With r²SCAN+rVV10 with HSE06 band edges, we obtain for a tantalum-for-molybdenum substitution in 2H-molybdenum diselenide (defect formation energy minimized over growth conditions) a formation energy with Fermi level in mid gap of -0.32 eV.